ScSnTe3 (P21/m)
functional: r2SCAN+rVV10
density: 5.73 g cm⁻³
energy above the convex hull of competing phases: 49 meV/atom
cohesive energy (E_coh): 3.83 eV atom⁻¹
electronic density of states at the Fermi level N(EF): 0.36 per eV per atom

tetragonal AsIrO3ScSr2 (#129)
functional: r2SCAN
density: 6.83 g cm⁻³
energy above the convex hull of competing phases: -25 meV/atom
cohesive energy (E_coh): 5.85 eV atom⁻¹
electronic density of states at the Fermi level N(EF): 0.15 per eV per atom

orthorhombic La3Mg4Sn4 (#71)
functional: r2SCAN
density: 5.38 g cm⁻³

Lu8O8H5F3 (R3m)
functional: HSE06
density: 9.050 g cm⁻³
mean nearest-neighbour (NN) spacing: 2.237 angstrom
lattice constant a: 7.413 angstrom
unit-cell parameter c: 18.39 angstrom
mean F–neighbor distance (10 nearest neighbors): 2.499 angstrom
mean H–neighbor distance (10 nearest neighbors): 2.481 angstrom

orthorhombic Ge3O4 (#55)
functional: r2SCAN
density: 5.151 g cm⁻³
mean nearest-neighbour (NN) spacing: 1.927 angstrom
lattice constant a: 7.406 angstrom
unit-cell parameter b: 8.431 angstrom
unit-cell parameter c: 2.911 angstrom
d_avg (Ge site to first-shell neighbours): 2.068 angstrom

rhombohedral Al2C2Zr3 (#166)
functional: r2SCAN
density: 5.05 g cm⁻³
energy above the convex hull of competing phases: 189 meV/atom
cohesive energy (E_coh): 6.28 eV atom⁻¹
electronic density of states at the Fermi level N(EF): 0.51 per eV per atom

tetragonal MgO4Ru (#109)
functional: r2SCAN
density: 4.91 g cm⁻³
energy above the convex hull of competing phases: 76 meV/atom
cohesive energy (E_coh): 4.80 eV atom⁻¹

CdHgSeTe (R3m)
functional: r2SCAN
density: 6.676 g cm⁻³
mean nearest-neighbour (NN) spacing: 2.707 angstrom
lattice constant a: 4.510 angstrom
unit-cell parameter c: 22.01 angstrom
avg. NN distance at the Hg site (4 neighbors): 2.756 angstrom

orthorhombic As2Cs2Si (#72)
functional: r2SCAN
density: 4.08 g cm⁻³
energy above the convex hull of competing phases: -99 meV/atom
cohesive energy (E_coh): 2.96 eV atom⁻¹

TaNb3Co2Si4 (Cm)
functional: r2SCAN
density: 8.200 g cm⁻³
mean nearest-neighbour (NN) spacing: 2.400 angstrom
lattice constant a: 8.550 angstrom
unit-cell parameter b: 5.016 angstrom
unit-cell parameter c: 7.178 angstrom
lattice angle β of the conventional cell: 114.8 °

TiPd5Cu4 (P4/mmm)
functional: r2SCAN
remark: elastically unstable
density: 10.1 g cm⁻³

orthorhombic Ba4Cu3In (#25)
functional: r2SCAN
density: 5.17 g cm⁻³

amorphous Al40Si30Y30 oxynitride with 12% N
functional: r2SCAN+rVV10
remark: a learned potential made the glass
density: 3.62 g cm⁻³

triclinic Mg5Nb4O15 (#1)
functional: r2SCAN
density: 4.61 g cm⁻³

monoclinic Ge2OSr6 (#14)
functional: r2SCAN+rVV10
density: 4.08 g cm⁻³
energy above the convex hull of competing phases: 71 meV/atom
cohesive energy (E_coh): 3.58 eV atom⁻¹

orthorhombic CoGaZn (#47)
functional: r2SCAN
density: 7.31 g cm⁻³
energy above the convex hull of competing phases: 0 meV/atom
cohesive energy (E_coh): 3.16 eV atom⁻¹
electronic density of states at the Fermi level N(EF): 0.25 per eV per atom

monoclinic Nd2Sn4Sr3 (#14)
functional: r2SCAN
density: 5.57 g cm⁻³
energy above the convex hull of competing phases: 66 meV/atom

amorphous Si69Al31 oxynitride with 37% N
functional: a learned potential
density: 2.742 g cm⁻³
number density: 81.971 atoms/nm³
coordination number averaged over all cations: 4.076

rhombohedral Ni2O5Ra2 (#155)
functional: r2SCAN+U
density: 6.15 g cm⁻³

monoclinic B2Mg3N4 (#13)
functional: r2SCAN
density: 1.93 g cm⁻³
energy above the convex hull of competing phases: 40 meV/atom
cohesive energy (E_coh): 5.16 eV atom⁻¹

tetragonal MgZr8 (#139)
functional: r2SCAN
density: 6.01 g cm⁻³
energy above the convex hull of competing phases: 58 meV/atom
cohesive energy (E_coh): 5.20 eV atom⁻¹
electronic density of states at the Fermi level N(EF): 0.99 per eV per atom

LaNb7O19 (P-6c2)
functional: r2SCAN
density: 5.36 g cm⁻³
energy above the convex hull of competing phases: -2 meV/atom
cohesive energy (E_coh): 6.82 eV atom⁻¹

trigonal CTaTi (#156)
functional: r2SCAN
density: 9.93 g cm⁻³

amorphous Zr–Y–Cu–Ti (29 at.% Zr, 27 at.% Y, 22 at.% Cu and 22 at.% Ti)
functional: r2SCAN
remark: a learned potential made the glass
density: 5.72 g cm⁻³